CsAuCl3 [Pm-3m]
functional: r2SCAN+rVV10
wavelength (dip in reflectance): 520 nm
reflectance (dip in reflectance): 2 %

LaPd2Al [P63/mmc]
functional: r2SCAN
wavelength (dip in reflectance): 490 nm
reflectance (dip in reflectance): 35 %

In-Sn-Bi compound InSn2Bi [P4/mmm]
functional: r2SCAN+rVV10
wavelength (dip in reflectance): 560 nm
reflectance (dip in reflectance): 77 %

La-Ni compound La2Ni [P-62m]
functional: r2SCAN
wavelength (dip in reflectance): 670 nm
reflectance (dip in reflectance): 55 %

YAlSi [Cmcm]
functional: r2SCAN
wavelength (dip in reflectance): 550 nm
reflectance (dip in reflectance): 51 %

Yb3Si5 [P-62m]
functional: r2SCAN
wavelength (dip in reflectance): 610 nm
reflectance (dip in reflectance): 47 %

Sr-Ca-Au compound SrCaAu6 [Pm-3]
functional: r2SCAN
wavelength (dip in reflectance): 540 nm
reflectance (dip in reflectance): 39 %

Sc-Ru-Cu-Al compound Sc4RuCu2Al [R-3m]
functional: r2SCAN
wavelength (dip in reflectance): 690 nm
reflectance (dip in reflectance): 43 %

Mg4NiIr [P4/mmm]
functional: r2SCAN
wavelength (dip in reflectance): 520 nm
reflectance (dip in reflectance): 49 %

Ba-Zn-In-Al compound Ba2Zn4InAl3 [P-4m2]
functional: r2SCAN
wavelength (dip in reflectance): 710 nm
reflectance (dip in reflectance): 52 %

fcc H2Np
functional: r2SCAN
wavelength (dip in reflectance): 720 nm
reflectance (dip in reflectance): 32 %

Ca-Pt-Cd compound Ca2Pt2Cd [Immm]
functional: r2SCAN
wavelength (dip in reflectance): 620 nm
reflectance (dip in reflectance): 42 %

Ca-Cu-In-Sn compound Ca3CuIn3Sn2 [P-62m]
functional: r2SCAN
wavelength (dip in reflectance): 440 nm
reflectance (dip in reflectance): 53 %

La3IrAl3Ge2 [P-62m]
functional: r2SCAN
wavelength (dip in reflectance): 570 nm
reflectance (dip in reflectance): 49 %

Fe-Zn-Ga compound Fe2ZnGa [P4/mmm]
functional: r2SCAN
wavelength (dip in reflectance): 560 nm
reflectance (dip in reflectance): 48 %

CaPdZn4 [F-43m]
functional: r2SCAN
wavelength (dip in reflectance): 400 nm
reflectance (dip in reflectance): 48 %

Y2NiAuC [P4/mmm]
functional: r2SCAN
wavelength (dip in reflectance): 520 nm
reflectance (dip in reflectance): 43 %

La-Pd-Al compound La2PdAl [R3m]
functional: r2SCAN
wavelength (dip in reflectance): 520 nm
reflectance (dip in reflectance): 53 %

strontium ruthenium phosphide (SrRuP) [P4/nmm]
functional: r2SCAN+rVV10
wavelength (dip in reflectance): 470 nm
reflectance (dip in reflectance): 28 %

Ba-Sr-Au-In compound BaSrAuIn [Amm2]
functional: r2SCAN
wavelength (dip in reflectance): 410 nm
reflectance (dip in reflectance): 24 %

zirconium nickel boride (Zr3Ni20B6) [Fm-3m]
functional: r2SCAN
wavelength (dip in reflectance): 400 nm
reflectance (dip in reflectance): 48 %

silver tin selenide (AgSnSe2) [R-3m]
functional: r2SCAN
wavelength (dip in reflectance): 490 nm
reflectance (dip in reflectance): 33 %

Zr-Pd-Pt-In compound ZrPdPtIn [F-43m]
functional: r2SCAN
wavelength (dip in reflectance): 440 nm
reflectance (dip in reflectance): 33 %

PSeU [P4/nmm]
functional: r2SCAN
wavelength (dip in reflectance): 510 nm
reflectance (dip in reflectance): 29 %

Sc-Mg-Ru compound ScMgRu [Cmcm]
functional: r2SCAN
wavelength (dip in reflectance): 420 nm
reflectance (dip in reflectance): 48 %

Ti-Ir-Zn compound Ti6Ir5Zn [C2/m]
functional: r2SCAN
wavelength (dip in reflectance): 480 nm
reflectance (dip in reflectance): 50 %

strontium zinc antimonide (SrZnSb2) [I4/mmm]
functional: r2SCAN+rVV10
wavelength (dip in reflectance): 630 nm
reflectance (dip in reflectance): 26 %

B2 LaMg
functional: r2SCAN
wavelength (dip in reflectance): 520 nm
reflectance (dip in reflectance): 54 %

Mg-Zn-Ga compound Mg4ZnGa2 [R-3m]
functional: r2SCAN
wavelength (dip in reflectance): 440 nm
reflectance (dip in reflectance): 72 %

scandium iridium silicide (ScIr2Si) [Cmcm]
functional: r2SCAN
wavelength (dip in reflectance): 660 nm
reflectance (dip in reflectance): 44 %

Zr-Sn-Bi compound Zr6SnBi2 [P-62m]
functional: r2SCAN
wavelength (dip in reflectance): 490 nm
reflectance (dip in reflectance): 34 %

Ti-Ta compound Ti8Ta [I4/mmm]
functional: r2SCAN
wavelength (dip in reflectance): 420 nm
reflectance (dip in reflectance): 49 %